amorphous germanium-antimony-selenium-sulfur (9 at.% Ge, 32 at.% Sb, 28 at.% Se and 31 at.% S)
functional: r2SCAN with HSE06's shift
remark: a learned potential made the glass; this method failed a lab check: Tauc gap, between like materials
calculated Tauc gap energy E<sub>T</sub>: 1.67 eV